Ti3VIr2 (P-3m1)
functional: r2SCAN meta-GGA
shear modulus of elasticity: 91.5 GPa
Young's modulus: 239 GPa
Poisson's ratio σ: 0.31
ρ: 10.9 g cm⁻³
bulk modulus B: 206 GPa
A<sub>U</sub>: 0.02